At the GFN1-xTB (tight binding) level, Ge5Si (P3m1, trigonal) shows a volume of the conventional unit cell of 143.7 Å³, a number of atoms in the cell of 6 and a volume per atom of 23.95 Å³.

At the PET-OMAD-S (machine-learned potential) level, TiNbGa2As2 (P4mm, tetragonal) shows a volume of the conventional unit cell (Z = 1) of 98.91 Å³.

According to r²SCAN+SOC, SrLaRu2Ge2 (P4mm, tetragonal) has a volume of the conventional unit cell of 136.4 Å³, a number of formula units Z of 1 and a volume per atom of 22.74 Å³.

At the SG4 level, Ca8Co (Fm-3m, cubic) shows a volume of the conventional unit cell (36 atoms) of 1331 Å³.

At the r²SCAN+U level, FeTi2O5F (I4_1md, tetragonal) shows a volume of the conventional unit cell of 421.2 Å³, a number of atoms in the cell of 36 and a volume per atom of 11.70 Å³.

According to DFT (r2SCAN), NaMn2AsS (Amm2, orthorhombic) has a volume of the conventional unit cell (Z = 2) of 213.3 Å³.

At the DFT (LDA) level, KScSn2O6 (Amm2, orthorhombic) shows a volume of the conventional unit cell (20 atoms) of 258.7 Å³.

At the DFT (PBEsol) level, SnHfSi2O8 (Cmm2, orthorhombic) shows a volume of the conventional unit cell (Z = 2) of 239.3 Å³.